Computed values

compound; symmetry; method; result
Y4PtAsS2; P2/m, monoclinic; r2SCAN; "mean Bader charge (Y) 1.80 e; mean Bader charge (Pt) -2.14 e; mean Bader charge (As) -1.90 e; mean Bader charge (S) -1.59 e"
AgGa2AsSe2; I-4m2, tetragonal; r²SCAN+rVV10; "mean Bader charge (Ag) 0.33 e; mean Bader charge (Ga) 0.93 e; mean Bader charge (As) -0.74 e; mean Bader charge (Se) -0.72 e"
Sc2Mn4Si3C3; C2/c, monoclinic; r2SCAN; "mean Bader charge (Sc) 1.62 e; mean Bader charge (Mn) 0.79 e; mean Bader charge (Si) -0.63 e; mean Bader charge (C) -1.50 e"
germanium selenide; I4/m, tetragonal; r²SCAN+rVV10; "mean Bader charge (Ge) 0.66 e; mean Bader charge (Se) -0.66 e"
Rb3Eu(PO4)2; P-3m1, trigonal; r2SCAN; "mean Bader charge (Rb) 0.88 e; mean Bader charge (Eu) 2.18 e; mean Bader charge (P) 3.86 e; mean Bader charge (O) -1.57 e"
TlCeZnSe3; Cmcm, orthorhombic; r²SCAN+rVV10; "mean Bader charge (Tl) 0.61 e; mean Bader charge (Ce) 1.79 e; mean Bader charge (Zn) 0.70 e; mean Bader charge (Se) -1.03 e"
Ba3TiAs4; Pnma, orthorhombic; r²SCAN+rVV10; "mean Bader charge (Ba) 1.31 e; mean Bader charge (Ti) 1.43 e; mean Bader charge (As) -1.34 e"
Ca2MgIr2In3; Cm, monoclinic; r2SCAN; "mean Bader charge (Ca) 1.38 e; mean Bader charge (Mg) 1.42 e; mean Bader charge (Ir) -2.02 e; mean Bader charge (In) -0.05 e"